HSEsol gives CoMnRuSn (Pmmm) (remark: another spin order may be lower) a magnetic moment of 5.17 μB/formula unit.

r²SCAN gives AsBa2K (P-3m1) (remark: the magnetic order is undecided) a total spin moment of 0.71 μB per formula unit.

GGA-PBEsol predicts that C2GaTi3 MAX phase has a magnetic moment per formula unit of 0.00 μB.

r²SCAN gives GaTi3N4 (R3m) a total magnetic moment per formula unit of 0.00 μ_B.

r²SCAN+rVV10 gives BeO4Sr3 (R-3c) a total spin moment per formula unit of 0.00 μB.

r²SCAN predicts that Hf3P (Cmcm) has a total spin moment of 0.00 μB per formula unit.

r²SCAN predicts that CuScTe2 (R3m) has a total magnetic moment per formula unit of 0.00 μB.

r²SCAN0 predicts that CaMg7WO4(SO4)7 (P1) has a net moment of 0.00 μB/formula unit.

r²SCAN gives Fe3Hg2Ti4 (I4/mmm) (remark: the magnetic order is undecided) a net moment per formula unit of 0.00 μB.

LDA (VWN) gives Co5Pt6 (Immm) (remark: another spin order may be lower) a magnetic moment of 11.28 μB/formula unit.

r²SCAN+rVV10 predicts that LuOsTe4Tm4 (Cm) (remark: 4f moments left out; the magnetic order is undecided) has a total magnetic moment of 0.87 μB per formula unit.

LDA gives Fe3Ti2V (P-3m1) (remark: another spin order may be lower) a magnetic moment of 0.54 μB/formula unit.

r²SCAN predicts that Ag2O4Ru (Pnma) has a magnetic moment of 0.00 μB per formula unit.

GGA-PBE gives Ni2MnGa (Fm-3m) a net moment per formula unit of 4.08 μB.

r²SCAN+rVV10 predicts that Sb2Te3 (P-3m1) has a magnetic moment of 0.00 μB per formula unit.

PBEsol+SOC predicts that MnS4SnTl2 (I-42m) has a total magnetic moment per formula unit of 0.00 μB.

r²SCAN+U predicts that F6FeNiRb (Imma) has a magnetic moment of 3.00 μB/formula unit.

r²SCAN predicts that Hf3O8Si (Cm) has a magnetic moment per formula unit of 0.00 μB.

r²SCAN predicts that Bi2HgPb2Te5 (P-3m1) has a magnetic moment per formula unit of 0.00 μB.

r²SCAN+rVV10 gives Sc2TiB5C (Amm2) a magnetic moment per formula unit of 0.00 μB.

r²SCAN gives Rh4Ru3Sc8 (Pm-3m) a total spin moment of 0.00 μB/formula unit.

HSEsol gives Cl3KLi2Si2Sr4 (R-3m) a net magnetic moment of 0.00 μB/formula unit.

r²SCAN gives Ba3Sc2S6 (R-3c) a magnetic moment of 0.00 μB/formula unit.

r²SCAN gives Co3La4NiO10 (P-1) (remark: another spin order may be lower) a total spin moment of 7.00 μB/formula unit.

HSE gives Al2NbO12Sr4Ta (P4/mmm) a magnetic moment per formula unit of 0.00 μB.

r²SCAN predicts that LuPt2Si (Pnma) has a magnetic moment of 0.00 μB/formula unit.

r²SCAN predicts that RbH (rubidium hydride) (Cmcm) has a total magnetic moment of 0.00 μB/formula unit.

optB88-vdW predicts that InSnTe3 (P21/m) has a magnetic moment per formula unit of 0.00 μB.

r²SCAN gives La4Ni3RuSi4 (P-4m2) a magnetic moment of 0.50 μB per formula unit.

HSE predicts that CrPdS4 (P2/m) (remark: another spin order may be lower) has a total magnetic moment per formula unit of 2.55 μ_B.

LDA gives CrH5K2 (P4/mmm) (remark: not the ground state) a magnetic moment per formula unit of 3.00 μB.

r²SCAN+rVV10 predicts that As3Yb4 (I-43d) has a total magnetic moment per formula unit of 0.98 μB.